First-principles data

Ca2Sc2O5 in Pnma, no. 62 was studied in DFT-r2SCAN, where its volume of the conventional unit cell equals 488.9 Å³ and its number of formula units Z equals 4.

Within PET-OMat-S (machine-learned potential), TiWRh2 in P4/mmm is found to have a volume of the unit cell of 59.65 Å³ and a number of formula units Z of 1.

Within MACE-MPA-0+D3(BJ) (machine-learned potential), SrMnSeO6 in P312 is found to have a unit-cell volume of 115.5 Å³ and a number of atoms in the cell of 9.

Within DFT (LDA), B4AsP3 in Cm, no. 8 is found to have a volume of the unit cell of 188.9 Å³ and a number of formula units Z of 2.

Within DFT-r2SCAN, NaMgHfH5 in P3m1, no. 156 is found to have a unit-cell volume of 84.40 Å³ and a number of formula units Z of 1.

Within DFT-PBEsol, Al4PN3 in P-43m, no. 215 is found to have a volume of the conventional unit cell of 100.9 Å³, a number of formula units Z of 1 and a volume per atom of 12.62 Å³.

NpIr2Si2 in P4/nmm, no. 129 was studied in DFT-r2SCAN, where its unit-cell volume equals 168.9 Å³ and its number of formula units Z equals 2.

W3Ni2 in C2/m, no. 12 was studied in EAM (force field), where its conventional cell volume equals 144.9 Å³ and its number of formula units Z equals 2.

TaRhGe in F-43m, no. 216 was studied in MS-PBEl, where its unit-cell volume (Z = 4) equals 208.3 Å³ and its volume per atom equals 17.36 Å³.

Within DFT-r2SCAN, hexagonal LiCdBO3 is found to have a unit-cell volume of 194.8 Å³ and a number of atoms in the cell of 18.

Within DFT-r2SCAN, LaAl6 in Pm-3m is found to have a cell volume of 219.5 Å³ and a number of atoms in the cell of 7.

NiFeO2(OH)2 in P1, no. 1 was studied in r²SCAN+rVV10, where its cell volume V (8 atoms) equals 69.36 Å³.

Zn2HfO4 in C2/m, no. 12 was studied in r²SCAN+D3(BJ)-ATM, where its volume of the conventional unit cell (Z = 2) equals 175.8 Å³.

Tl2AgU2Te6 in C2/m, no. 12 was studied in r²SCAN+rVV10, where its conventional cell volume (22 atoms) equals 780.3 Å³.

CaGa2 in R-3m, no. 166 was studied in WC, where its cell volume V (hexagonal axes, 9 atoms) equals 215.5 Å³.

Mn2FeNi in Cm, no. 8 was studied in MACE-MPA-0 (machine-learned potential), where its unit-cell volume (Z = 2) equals 87.17 Å³ and its volume per atom equals 10.90 Å³.